At the r²SCAN+U level, Co3Fe4(PO4)6 in P-1 shows a net magnetization of 0.00 μB/atom. At the HSE06 hybrid DFT level, MnTi(PO4)2 in P21/m shows a maximum absolute site-projected moment within Mn spheres of 4.15 μB. At the r²SCAN+rVV10 level, SrTcCl6 in R-3 shows a net magnetization of 0.00 μB/atom. According to DFT (PBEsol), NbMo7 in I4/mmm has a density of electronic states g(E) within roughly 0.2 eV on either side of the Fermi level of 0.584 states/eV per atom, a G_Hill of 120.3 GPa, an isotropic Young's modulus in the Voigt–Reuss–Hill (VRH) scheme of 313.7 GPa, an elastic modulus C11 of 419.8 GPa, an elastic modulus C12 of 217.8 GPa and an elastic modulus C13 of 163.1 GPa.